First-principles data

AlOCl (Pca2_1), nanosheet, thickness of 2 layers by rVV10 -> energy of cleavage 0.22 J/m^2
tetragonal TlS (I4/mcm) by r2SCAN+rVV10 -> G 15 GPa, modulus of elasticity 40 GPa
AsSe6IF6 (P2/c) by r2SCAN+rVV10 -> formation energy from the elements -1.20 eV/atom
Rb3ScF6 (Fm-3m) by r²SCAN -> E_hull 30 meV atom⁻¹, cohesive energy of the solid 4.67 eV/atom, ρ 3.48 g/cm³
MgIr2Si2 (P4/nmm) by r²SCAN -> EFG Vzz (Mg) 0.60 ×10²¹ V/m², η of the EFG at Mg 0.00, modulus of the magnesium nuclear quadrupole coupling e²Qq/h 2.91 MHz, highest zero-field quadrupole resonance frequency of the Mg nuclei 0.872 MHz
Ba3Mg (P4/mmm) by r²SCAN -> Im ε_inter at ħω = 3 eV 5.5, Im ε_inter at ħω = 5 eV 1.7
BiAs2S4 (P1) by r2SCAN+rVV10 -> splitting of the top two valence bands 0.26 eV
Pb4GeS4Se (R3m) by HSE06 -> softest optical mode frequency at q = 0 (negative if unstable) -52.10 1/cm
Zr8Zn (I4/mmm) by r²SCAN (remark: metallic, and in good metals electrons carry most of the heat) -> bulk modulus divided by modulus of rigidity 2.89, speed of sound (longitudinal) 4.48 km s⁻¹, transverse elastic wave velocity vt 2.18 km s⁻¹, average acoustic velocity 2.45 km s⁻¹, Debye temp. 259 K, lower limit of lattice thermal conductivity 0.62 W m⁻¹ K⁻¹
MoCrRh4 (Amm2) by r²SCAN -> EFG Vzz (Mo) -0.58 ×10²¹ V/m², η of the EFG at Mo 0.57, modulus of the molybdenum nuclear quadrupole coupling e²Qq/h 0.310 MHz, highest zero-field quadrupole resonance frequency of the Mo nuclei 0.088 MHz, EFG Vzz (Cr) -0.42 ×10²¹ V/m², η of the EFG at Cr 0.92
Sr2CdAs2 (Cmc2_1) by r2SCAN+rVV10 (remark: without LO-TO splitting) -> top zone-centre optical mode 183 1/cm
C-type FeP3O9 by HSE06 -> largest unsigned sphere-projected magnetic moment among iron sites 4.14 μB
SrCa3Rh (Pm-3m) by r²SCAN -> net magnetization 0.053 T, spin polarisation at the Fermi level 11 %
BaHfF6 (R-3m) by r²SCAN -> average QTAIM charge of Ba 1.79 e, average QTAIM charge of Hf 2.90 e, average QTAIM charge of F -0.78 e
Gd3NbO7 (P-1) by r2SCAN and PBEsol -> total (electronic + ionic) dielectric constant 42.3
AgCuO2 (C2/m) by r²SCAN -> NN Cu–O separation 1.85 Å, NN Ag–O separation 2.15 Å
C9H3BCl4F2N2 (P-1) by HISS -> theoretical lowest direct bandgap 2.251 eV, harmonic mean of the directional hole effective masses 2.899 m₀
TaCoCu2 (Pmmn) by r²SCAN -> density of states within about 0.2 eV of the Fermi energy 0.469 states/eV per atom
C32H28Cl2CuN4O2 (P-1) by r2SCAN+rVV10 -> hole effective mass along the c axis 9.1 m₀, hole effective mass mh* at 12° from the (100) normal 49 m₀
Na3PuBr7 (Cm) by r2SCAN+U -> absolute value of the spin moment μS at the Pu site (SOC included) 3.82 μB
Hg0.1875Cd0.25Mg0.5625Te/MgTe heterojunction, strained to CdTe (001) by HSE06 + spin-orbit coupling -> conduction band offset Ec(MgTe) − Ec(Hg0.1875Cd0.25Mg0.5625Te) 0.800 eV, valence band offset Ev(Hg0.1875Cd0.25Mg0.5625Te) − Ev(MgTe) 0.407 eV, theoretical band gap Eg of Hg0.1875Cd0.25Mg0.5625Te 1.73 eV, theoretical band gap Eg of MgTe 2.93 eV
LiBa4W2N7 (P2/c) by r²SCAN -> formation energy from the elements -1.10 eV/atom
MgCdSn2Bi4 (I-4) by GGA-PBEsol -> softest optical mode frequency at q = 0 (negative if unstable) 13.55 1/cm
InGa3O6 (Cm) by B3LYP -> theoretical Eg 3.50 eV [lab value: (In0.25Ga0.75)2O3 (alloy): band gap = 4.55 eV (film)]
ZnCdGa4O8 (C2/m), shear strain of +2.4% between the [001] and [010] directions by GGA-PBEsol -> softest optical mode frequency at q = 0 (negative if unstable) 72.75 1/cm
ZrOsGe (P-62m) by r²SCAN -> C11 361 GPa, C12 137 GPa, C13 157 GPa, C33 297 GPa, C44 114 GPa
Pd5SnP (P4/mmm), (112) face, terminated by 2 Pd, with PdSnP beneath by r²SCAN -> mean in-plane tensile surface stress 2.5 N/m
barite-type PbSO4 by r²SCAN -> m*h,a 1.2 m₀, hole effective mass along the c axis 1.3 m₀, effective mass of holes in the b direction 5.7 m₀
orthorhombic PbBr2, positive charge carriers (holes) by r2SCAN + spin-orbit coupling -> max. power factor/τ (T = 300 K) 22 ×10¹⁰ W/(m K² s), max. power factor/τ (T = 600 K) 32 ×10¹⁰ W/(m K² s), max. power factor/τ (T = 900 K) 36 ×10¹⁰ W/(m K² s)
ZrHfSnSe6 (P3m1) by rev-vdW-DF2 -> formation energy from the elements -1.01 eV/atom
Rb2CO3 (P2_1/c) by HSE06 -> a-axis length 5.902 Å, unit-cell parameter b 10.055 Å, lattice parameter c 7.620 Å, lattice parameter β 96.01 deg
Ba2MnPdO6 (R-3m) by r2SCAN+U -> energy separation to the next valence band of the same spin 0.01 eV